NbWTi₂O₈ (#8) was studied in DFT-PBEsol, where its unit-cell volume (24 atoms) equals 294.6 Å³.

Within r²SCAN+U, TiNbF6 (P-1) is found to have a unit-cell volume of 129.2 Å³, a number of formula units Z of 1 and a volume per atom of 16.15 Å³.

Sc₂Si (#63) was studied in r²SCAN+SOC, where its unit-cell volume (12 atoms) equals 246.4 Å³.

Within DFT-r2SCAN, RbSnTe₂F (#11) is found to have a unit-cell volume (Z = 2) of 310.2 Å³.

Within DFT-PBEsol, Ta₃VCo₂ (#42) is found to have a unit-cell volume of 345.7 Å³ and a number of formula units Z of 4.

Within DFT-PBEsol, ordered Hf₀.₅Ti₀.₅S₂ (#115) is found to have a unit-cell volume of 111.7 Å³, a number of atoms in the cell of 6 and a volume per atom of 18.61 Å³.

Y₂ScN₃ (#164) was studied in r²SCAN+rVV10, where its unit-cell volume (Z = 1) equals 80.82 Å³.

Within DFT-HSE06, Fr₄ZnSb₂ (#166) is found to have a unit-cell volume (hexagonal axes) of 1179 Å³ and a number of atoms in the cell of 21.